According to DFT (r2SCAN), Cu₃VO₆ (Cmc2₁, orthorhombic) has a vibrational entropy (50 K) of 21 J/(mol K), a vibrational entropy (100 K) of 62 J/(mol K), a vibrational entropy (200 K) of 143 J/(mol K), a vibrational entropy (298 K) of 210 J/(mol K), a vibrational entropy (600 K) of 357 J/(mol K) and a vibrational entropy (1000 K) of 478 J/(mol K).
At the DFT (r2SCAN) level, La₄CoGa₁₂ (Im-3m, cubic) shows an energy above hull of 130 meV/atom, a cohesive energy of 3.73 eV/atom, a states at Fermi level of 0.41 per eV per atom, an unenhanced Sommerfeld coefficient of 16.5 mJ/(mol K²) and a density of 6.95 g/cm³.